At the r2SCAN meta-GGA level, AlAmO3 (space group I4/mcm) shows an energy above hull of 20 meV/atom, a cohesive energy of 6.17 eV/atom, a states at Fermi level of 0.14 per eV per atom, an unenhanced Sommerfeld coefficient of 1.60 mJ/(mol K²), a density of 10.01 g/cm³ and a formation energy with spin-orbit coupling of -3.313 eV/atom. According to r2SCAN meta-GGA, TaNi7As2 (space group I4/mmm) has an energy above hull of 50 meV/atom, a cohesive energy of 4.86 eV/atom, a states at Fermi level of 0.54 per eV per atom, an unenhanced Sommerfeld coefficient of 12.8 mJ/(mol K²), a density of 9.62 g/cm³ and a formation energy with spin-orbit coupling of -0.239 eV/atom. According to r2SCAN meta-GGA, tetragonal Rh2CaB2N (space group I4/mmm) has an energy above hull of 21 meV/atom, a cohesive energy of 5.92 eV/atom, a states at Fermi level of 0.25 per eV per atom, an unenhanced Sommerfeld coefficient of 3.54 mJ/(mol K²) and a density of 6.47 g/cm³. According to r2SCAN meta-GGA, orthorhombic PtTh3 (space group Cmcm) has an energy above hull of 8 meV/atom, a cohesive energy of 6.53 eV/atom, a states at Fermi level of 1.05 per eV per atom, an unenhanced Sommerfeld coefficient of 9.84 mJ/(mol K²), a density of 12.81 g/cm³ and a formation energy with spin-orbit coupling of -0.658 eV/atom. At the r2SCAN+rVV10 level, monoclinic CuTlSbTe3 (space group P2_1/m) shows an energy above hull of 28 meV/atom, a cohesive energy of 2.96 eV/atom, a states at Fermi level of 0.37 per eV per atom, an unenhanced Sommerfeld coefficient of 5.28 mJ/(mol K²), a density of 7.04 g/cm³ and a formation energy with spin-orbit coupling of -0.137 eV/atom. According to r2SCAN meta-GGA, tetragonal Ga3Zn4CuBa2 (space group P-4m2) has an energy above hull of 72 meV/atom, a cohesive energy of 2.54 eV/atom, a states at Fermi level of 0.40 per eV per atom, an unenhanced Sommerfeld coefficient of 9.3 mJ/(mol K²) and a density of 6.24 g/cm³. At the r2SCAN meta-GGA level, tetragonal ordered ScIn0.5Ga0.5 (space group P4/mmm) shows an energy above hull of 28 meV/atom, a cohesive energy of 3.92 eV/atom, a states at Fermi level of 0.60 per eV per atom, an unenhanced Sommerfeld coefficient of 2.84 mJ/(mol K²) and a density of 5.58 g/cm³. At the r2SCAN meta-GGA level, V2RuB2 (space group Cmmm) shows an energy above hull of 12 meV/atom, a cohesive energy of 6.33 eV/atom, a states at Fermi level of 0.61 per eV per atom, an unenhanced Sommerfeld coefficient of 7.20 mJ/(mol K²) and a density of 7.52 g/cm³. At the r2SCAN meta-GGA level, tetragonal Zn5Pd4Ir (space group P4/mmm) shows an energy above hull of 11 meV/atom, a cohesive energy of 3.61 eV/atom, a states at Fermi level of 0.26 per eV per atom, an unenhanced Sommerfeld coefficient of 6.1 mJ/(mol K²), a density of 11.36 g/cm³ and a formation energy with spin-orbit coupling of -0.519 eV/atom. At the r2SCAN meta-GGA level, monoclinic Ni4TiHf2As4 (space group Pm) shows an energy above hull of 13 meV/atom, a cohesive energy of 5.09 eV/atom, a states at Fermi level of 0.21 per eV per atom, an unenhanced Sommerfeld coefficient of 5.5 mJ/(mol K²), a density of 9.21 g/cm³ and a formation energy with spin-orbit coupling of -0.774 eV/atom. At the r2SCAN meta-GGA level, hexagonal Al3MnTa2 (space group P6_3/mmc) shows an energy above hull of 0.0 meV/atom, a cohesive energy of 5.35 eV/atom, a states at Fermi level of 0.47 per eV per atom, an unenhanced Sommerfeld coefficient of 6.60 mJ/(mol K²), a density of 9.05 g/cm³ and a formation energy with spin-orbit coupling of -0.365 eV/atom. At the r2SCAN meta-GGA level, hexagonal SnRh (space group P6_3/mmc) shows an energy above hull of 11 meV/atom, a cohesive energy of 4.83 eV/atom, a states at Fermi level of 0.36 per eV per atom, an unenhanced Sommerfeld coefficient of 1.68 mJ/(mol K²), a density of 9.66 g/cm³ and a formation energy with spin-orbit coupling of -0.473 eV/atom. According to r2SCAN meta-GGA, orthorhombic In3NiCa2 (space group Pmm2) has an energy above hull of 101 meV/atom, a cohesive energy of 3.06 eV/atom, a states at Fermi level of 0.51 per eV per atom, an unenhanced Sommerfeld coefficient of 7.20 mJ/(mol K²) and a density of 5.44 g/cm³. According to r2SCAN meta-GGA, orthorhombic Ag2IrMg8 (space group Immm) has an energy above hull of 41 meV/atom, a cohesive energy of 2.60 eV/atom, a states at Fermi level of 0.30 per eV per atom, an unenhanced Sommerfeld coefficient of 7.8 mJ/(mol K²), a density of 4.77 g/cm³ and a formation energy with spin-orbit coupling of -0.181 eV/atom. According to r2SCAN meta-GGA, monoclinic Rh2Co3 (space group C2/m) has an energy above hull of 49 meV/atom, a cohesive energy of 4.99 eV/atom, a states at Fermi level of 0.85 per eV per atom, an unenhanced Sommerfeld coefficient of 9.95 mJ/(mol K²) and a density of 10.25 g/cm³. At the r2SCAN meta-GGA level, tetragonal SnPdRhMn (space group I-4m2) shows an energy above hull of 43 meV/atom, a cohesive energy of 4.53 eV/atom, a states at Fermi level of 0.36 per eV per atom, an unenhanced Sommerfeld coefficient of 3.40 mJ/(mol K²), a density of 10.07 g/cm³ and a formation energy with spin-orbit coupling of -0.515 eV/atom. According to r2SCAN meta-GGA, SmCuIn (space group P-62m) has an energy above hull of 0.0 meV/atom, a states at Fermi level of 0.50 per eV per atom, an unenhanced Sommerfeld coefficient of 3.57 mJ/(mol K²) and a density of 8.37 g/cm³. At the r2SCAN meta-GGA level, tetragonal Al3AuNi2 (space group P4/mmm) shows an energy above hull of 50 meV/atom, a cohesive energy of 4.45 eV/atom, a states at Fermi level of 0.30 per eV per atom, an unenhanced Sommerfeld coefficient of 4.20 mJ/(mol K²), a density of 8.31 g/cm³ and a formation energy with spin-orbit coupling of -0.545 eV/atom. According to r2SCAN meta-GGA, tetragonal Zn4Au8Sc (space group I4/mmm) has an energy above hull of 56 meV/atom, a cohesive energy of 3.18 eV/atom, a states at Fermi level of 0.33 per eV per atom, an unenhanced Sommerfeld coefficient of 10.1 mJ/(mol K²), a density of 13.96 g/cm³ and a formation energy with spin-orbit coupling of -0.319 eV/atom. At the r2SCAN meta-GGA level, tetragonal AgCu3Ca2As4 (space group P-4m2) shows an energy above hull of 48 meV/atom, a cohesive energy of 3.56 eV/atom, a states at Fermi level of 0.31 per eV per atom, an unenhanced Sommerfeld coefficient of 7.3 mJ/(mol K²) and a density of 6.10 g/cm³. At the r2SCAN+rVV10 level, rhombohedral V2MnSe4S2 (space group R3m) shows an energy above hull of 134 meV/atom, a cohesive energy of 4.12 eV/atom, a states at Fermi level of 0.21 per eV per atom, an unenhanced Sommerfeld coefficient of 4.50 mJ/(mol K²) and a density of 5.01 g/cm³. According to r2SCAN meta-GGA, rhombohedral ordered ScGa0.25Al0.75 (space group R-3m) has an energy above hull of 34 meV/atom, a cohesive energy of 4.22 eV/atom, a states at Fermi level of 0.35 per eV per atom, an unenhanced Sommerfeld coefficient of 1.66 mJ/(mol K²) and a density of 3.61 g/cm³. According to r2SCAN meta-GGA, orthorhombic Ni2Y7Se2 (space group Imm2) has an energy above hull of 29 meV/atom, a cohesive energy of 4.80 eV/atom, a states at Fermi level of 0.65 per eV per atom, an unenhanced Sommerfeld coefficient of 16.9 mJ/(mol K²) and a density of 5.48 g/cm³. According to r2SCAN meta-GGA, monoclinic Al2Ag3Mg2 (space group C2/m) has an energy above hull of 78 meV/atom, a cohesive energy of 2.82 eV/atom, a states at Fermi level of 0.29 per eV per atom, an unenhanced Sommerfeld coefficient of 4.69 mJ/(mol K²) and a density of 5.80 g/cm³.